{"compound": "CsCaH2F", "space_group": "P4/mmm", "method": "r2SCAN", "field gradient Vzz (Cs) [×10²¹ V/m²]": 0.065, "field gradient's asymmetry (Cs)": 0.00, "quadrupole coupling size (Cs) [MHz]": 0.0054, "highest NQR line (Cs) [MHz]": 0.0012, "field gradient Vzz (Ca) [×10²¹ V/m²]": -1.66, "field gradient's asymmetry (Ca)": 0.00}
{"compound": "C₁₂H₂₀BPSi", "space_group": "No. 4", "method": "r2SCAN+rVV10", "field gradient Vzz (P) [×10²¹ V/m²]": -7.53, "field gradient's asymmetry (P)": 0.02}
{"compound": "V₁₂Zn₃Ga", "space_group": "No. 47", "method": "r2SCAN", "field gradient Vzz (Ga) [×10²¹ V/m²]": 1.47, "field gradient's asymmetry (Ga)": 0.47, "quadrupole coupling size (Ga) [MHz]": 6.09, "highest NQR line (Ga) [MHz]": 3.15}
{"compound": "Ca₂Rh₃Bi", "space_group": "No. 166", "method": "r2SCAN", "field gradient Vzz (Ca) [×10²¹ V/m²]": -0.72, "field gradient's asymmetry (Ca)": 0.00, "quadrupole coupling size (Ca) [MHz]": 0.712, "highest NQR line (Ca) [MHz]": 0.152, "field gradient Vzz (Rh) [×10²¹ V/m²]": -4.90, "field gradient's asymmetry (Rh)": 0.22}
{"compound": "Tl2NiRh3F12", "space_group": "R-3m", "method": "r2SCAN+U", "field gradient Vzz (Rh) [×10²¹ V/m²]": 4.80, "field gradient's asymmetry (Rh)": 0.02}
{"compound": "Ca₃Ru", "space_group": "No. 62", "method": "r2SCAN", "field gradient Vzz (Ru) [×10²¹ V/m²]": -1.45, "field gradient's asymmetry (Ru)": 0.49, "quadrupole coupling size (Ru) [MHz]": 16.1, "highest NQR line (Ru) [MHz]": 4.63}
{"compound": "Ti₆NiP₂", "space_group": "No. 189", "method": "r2SCAN", "field gradient Vzz (Ni) [×10²¹ V/m²]": 7.56, "field gradient's asymmetry (Ni)": 0.00, "quadrupole coupling size (Ni) [MHz]": 29.6, "highest NQR line (Ni) [MHz]": 14.8, "field gradient Vzz (P) [×10²¹ V/m²]": 0.74, "field gradient's asymmetry (P)": 0.00}
{"compound": "Cr₂GaC", "space_group": "No. 194", "method": "r2SCAN", "field gradient Vzz (Cr) [×10²¹ V/m²]": 1.28, "field gradient's asymmetry (Cr)": 0.00, "quadrupole coupling size (Cr) [MHz]": 4.64, "highest NQR line (Cr) [MHz]": 2.32, "field gradient Vzz (Ga) [×10²¹ V/m²]": -14.9, "field gradient's asymmetry (Ga)": 0.00}
{"compound": "Tl₂PbIn₂Cl₆", "space_group": "No. 12", "method": "r2SCAN+rVV10", "field gradient Vzz (Tl) [×10²¹ V/m²]": 4.17, "field gradient's asymmetry (Tl)": 0.28, "field gradient Vzz (Pb) [×10²¹ V/m²]": 4.17, "field gradient's asymmetry (Pb)": 0.33, "field gradient Vzz (In) [×10²¹ V/m²]": -4.26, "field gradient's asymmetry (In)": 0.97}
{"compound": "Pd₆AuSb₂", "space_group": "No. 12", "method": "r2SCAN", "field gradient Vzz (Sb) [×10²¹ V/m²]": 9.22, "field gradient's asymmetry (Sb)": 0.15, "quadrupole coupling size (Sb) [MHz]": 121, "highest NQR line (Sb) [MHz]": 36.1}
{"compound": "Sr₂AgSn₅", "space_group": "No. 107", "method": "r2SCAN", "field gradient Vzz (Sr) [×10²¹ V/m²]": 0.40, "field gradient's asymmetry (Sr)": 0.05, "quadrupole coupling size (Sr) [MHz]": 2.99, "highest NQR line (Sr) [MHz]": 0.497, "field gradient Vzz (Ag) [×10²¹ V/m²]": 9.80, "field gradient's asymmetry (Ag)": 0.00}
{"compound": "Co₅Pd", "space_group": "No. 65", "method": "r2SCAN", "field gradient Vzz (Pd) [×10²¹ V/m²]": 0.85, "field gradient's asymmetry (Pd)": 0.25, "quadrupole coupling size (Pd) [MHz]": 13.5, "highest NQR line (Pd) [MHz]": 4.00}
{"compound": "Bi₂Mo₃O₁₀(TeO₃)₂", "space_group": "No. 15", "method": "r2SCAN", "field gradient Vzz (Bi) [×10²¹ V/m²]": 33.6, "field gradient's asymmetry (Bi)": 0.75, "quadrupole coupling size (Bi) [MHz]": 343, "highest NQR line (Bi) [MHz]": 54.4, "field gradient Vzz (Te) [×10²¹ V/m²]": -52.8, "field gradient's asymmetry (Te)": 0.52}
{"compound": "AgZn2WO6", "space_group": "P1", "method": "r2SCAN", "field gradient Vzz (Ag) [×10²¹ V/m²]": -3.07, "field gradient's asymmetry (Ag)": 0.25, "field gradient Vzz (W) [×10²¹ V/m²]": -38.8, "field gradient's asymmetry (W)": 0.03}
{"compound": "FrNaPbF₆", "space_group": "No. 149", "method": "r2SCAN", "field gradient Vzz (Pb) [×10²¹ V/m²]": 2.38, "field gradient's asymmetry (Pb)": 0.00, "field gradient Vzz (F) [×10²¹ V/m²]": 13.0, "field gradient's asymmetry (F)": 0.04}
{"compound": "La2FeAlO6", "space_group": "R-3", "method": "r2SCAN+U", "field gradient Vzz (La) [×10²¹ V/m²]": 7.10, "field gradient's asymmetry (La)": 0.00, "quadrupole coupling size (La) [MHz]": 35.4, "highest NQR line (La) [MHz]": 7.58, "field gradient Vzz (Fe) [×10²¹ V/m²]": 0.76, "field gradient's asymmetry (Fe)": 0.02}
{"compound": "Sc5Ga2Si", "space_group": "I4/mcm", "method": "r2SCAN", "field gradient Vzz (Ga) [×10²¹ V/m²]": -4.33, "field gradient's asymmetry (Ga)": 0.94, "quadrupole coupling size (Ga) [MHz]": 17.9, "highest NQR line (Ga) [MHz]": 10.2, "field gradient Vzz (Si) [×10²¹ V/m²]": 0.76, "field gradient's asymmetry (Si)": 0.00}
{"compound": "Cs₃Np₃SnSe₈", "space_group": "No. 166", "method": "r2SCAN+rVV10", "field gradient Vzz (Cs) [×10²¹ V/m²]": -12.5, "field gradient's asymmetry (Cs)": 0.53, "quadrupole coupling size (Cs) [MHz]": 1.03, "highest NQR line (Cs) [MHz]": 0.215, "field gradient Vzz (Sn) [×10²¹ V/m²]": -1.05, "field gradient's asymmetry (Sn)": 0.00}
{"compound": "Ba₅Si₂Sb", "space_group": "No. 140", "method": "r2SCAN", "field gradient Vzz (Si) [×10²¹ V/m²]": 3.43, "field gradient's asymmetry (Si)": 0.11, "field gradient Vzz (Sb) [×10²¹ V/m²]": 7.50, "field gradient's asymmetry (Sb)": 0.00, "quadrupole coupling size (Sb) [MHz]": 98.5, "highest NQR line (Sb) [MHz]": 29.6}
{"compound": "Ti₆NbAl₅", "space_group": "No. 65", "method": "r2SCAN", "field gradient Vzz (Nb) [×10²¹ V/m²]": -0.21, "field gradient's asymmetry (Nb)": 0.62, "quadrupole coupling size (Nb) [MHz]": 1.64, "highest NQR line (Nb) [MHz]": 0.264}
{"compound": "LuThPd2", "space_group": "Amm2", "method": "r2SCAN", "field gradient Vzz (Lu) [×10²¹ V/m²]": -3.06, "field gradient's asymmetry (Lu)": 0.74, "quadrupole coupling size (Lu) [MHz]": 259, "highest NQR line (Lu) [MHz]": 52.2, "field gradient Vzz (Th) [×10²¹ V/m²]": -15.1, "field gradient's asymmetry (Th)": 0.54}
{"compound": "AcCuSeS", "space_group": "No. 14", "method": "r2SCAN", "field gradient Vzz (Se) [×10²¹ V/m²]": 17.6, "field gradient's asymmetry (Se)": 0.50, "field gradient Vzz (S) [×10²¹ V/m²]": 4.67, "field gradient's asymmetry (S)": 0.59, "quadrupole coupling size (S) [MHz]": 7.84, "highest NQR line (S) [MHz]": 4.14}
{"compound": "Rb₂N₂Te", "space_group": "No. 15", "method": "r2SCAN+rVV10", "field gradient Vzz (Rb) [×10²¹ V/m²]": -1.61, "field gradient's asymmetry (Rb)": 0.17, "quadrupole coupling size (Rb) [MHz]": 5.19, "highest NQR line (Rb) [MHz]": 2.61, "field gradient Vzz (N) [×10²¹ V/m²]": -10.7, "field gradient's asymmetry (N)": 0.00}
{"compound": "VO2F", "space_group": "Pbcm", "method": "r2SCAN+rVV10", "field gradient Vzz (V) [×10²¹ V/m²]": -3.57, "field gradient's asymmetry (V)": 0.99, "quadrupole coupling size (V) [MHz]": 4.49, "highest NQR line (V) [MHz]": 0.860, "field gradient Vzz (F) [×10²¹ V/m²]": 7.85, "field gradient's asymmetry (F)": 0.49}